First-principles data

## tetragonal PtAg [No. 129]
HSE12 results
lowest optical phonon at the zone centre (negative if imaginary): 76.37 cm⁻¹

## trigonal ordered Mg0.25Hg0.25Zn0.5Se [No. 156]
r²SCAN results
lowest optical phonon at the zone centre (negative if imaginary): 23.21 cm⁻¹
mean lattice thermal conductivity at 300 K: 2.740 W/(m K)
lattice thermal conductivity across the c axis at 300 K: 3.542 W/(m K)
mean lattice thermal conductivity at 300 K with a single isotope of each element: 2.840 W/(m K)

## tetragonal CuMo2Ti3 [No. 123]
optPBE-vdW results
lowest optical phonon at the zone centre (negative if imaginary): 66.83 cm⁻¹

## Hf2SiO [P63/mmc]
GGA-PBEsol results
lowest optical phonon at the zone centre (negative if imaginary): 60.60 cm⁻¹

## tetragonal ordered In0.5Al0.5Pb [No. 123]
GGA-PBEsol results
lowest optical phonon at the zone centre (negative if imaginary): 39.70 cm⁻¹

## rhombohedral GaSb3STe5 [No. 160], at 2 GPa
rVV10 results
lowest optical phonon at the zone centre (negative if imaginary): 23.46 cm⁻¹

## NbV2C [Cmcm]
PET-OMat-S (machine-learned potential) results
lowest optical phonon at the zone centre (negative if imaginary): 164.2 cm⁻¹

## L12-ordered AgCu3
GGA-PBEsol results
lowest optical phonon at the zone centre (negative if imaginary): 132.1 cm⁻¹
electron-phonon coupling constant λ: 0.146
electrons' mean free path at 300 K: 32.43 nm